Simulation summary

Within r2SCAN, AgAu₄Zn₂Si [No. 166] is found to have an imaginary dielectric function ε_2 (interband only) at 3 eV of 6.5 and an imaginary dielectric function ε_2 (interband only) at 5 eV of 4.5.
monoclinic praseodymium scandium borate was studied in r2SCAN, where its modulus of elasticity in shear equals 52.7 GPa, its modulus of elasticity in tension equals 142 GPa, its Poisson's coefficient ν equals 0.35, its D_calc equals 3.84 g/cm^3, its hydrostatic bulk modulus equals 150 GPa and its universal elastic anisotropy index equals 1.9.
Within r2SCAN+SOC, Ta₂Mn₃Ge [No. 194] is found to have an orbital contribution to the Ta magnetic moment with spins oriented along the a axis of -0.013 Bohr magnetons.
Within r2SCAN, BiGaO₃ [No. 26] (remark: signs depend on the cell's orientation) is found to have a Pockels coefficient r51 of 12.5 pm/V, a Pockels coefficient r33 of 8.72 pm/V, a Pockels coefficient r42 of 2.47 pm/V, a Pockels coefficient r23 of 1.80 pm/V and a Pockels coefficient r13 of 1.76 pm/V.
Ca8As5H [I-4] was studied in r2SCAN+rVV10, where its hole effective mass in the ab plane equals 0.76 m0 and its m_h* along c equals 1.0 m0.
Within r2SCAN, AgPt(PO₄)₂ [No. 2] is found to have a calculated band gap E_g of 0.0 eV.
Within r2SCAN with HSE06 band edges, Sr vacancy in matlockite-type SrClF [P4/nmm] is found to have a charge-state transition level (2+/+) referenced to the VBM of 0.66 eV, a charge-state transition level (2+/+) under the CBM of 6.71 eV, a charge-state transition level (+/0) referenced to the VBM of 0.78 eV, a charge-state transition level (+/0) under the CBM of 6.59 eV, a charge-state transition level (0/2−) referenced to the VBM of 1.64 eV and a charge-state transition level (0/2−) under the CBM of 5.73 eV.
Within r2SCAN, Ba2ZnSi2O7 [C2/c] (at 600 K) is found to have a lattice thermal conductivity (k_L) of 1.8 W m⁻¹ K⁻¹, a phonon thermal conductivity of the isotopically pure crystal of 1.8 W m⁻¹ K⁻¹, a phonon thermal conductivity κ_ph in grains of size 100 nm of 1.5 W m⁻¹ K⁻¹, a lattice component of thermal diffusivity of 0.73 mm²/s, a C_V/V of 2.50 MJ/(m³ K) and an anharmonic phonon linewidth as a percentage of phonon frequency (weighted by heat capacity) of 5.3.
Within PBEsol, LaCdAsO [No. 129] (in the unit cell of LaZnAsO) is found to have a wavenumber of the lowest-lying optical phonon at the Brillouin zone centre (negative if imaginary) of 72.12 cm⁻¹.
Within r2SCAN, Ga₆AlSb₇ [No. 160] is found to have a directionally averaged hole effective mass (harmonic mean) of 0.074 m0.
NiSn(BO₃)₂ [No. 148] was studied in r2SCAN, where its modulus of elasticity in shear equals 92 GPa and its modulus of elasticity in tension equals 236 GPa.
Within r2SCAN, HfTiAs [No. 129] is found to have a hafnium 5d density of states at the Fermi energy per eV per hafnium atom of 0.50, a titanium 3d density of states at the Fermi energy per eV per titanium atom of 0.85, an arsenic 4s density of states at the Fermi energy per eV per arsenic atom of 0.006 and an arsenic 4p density of states at the Fermi energy per eV per arsenic atom of 0.039.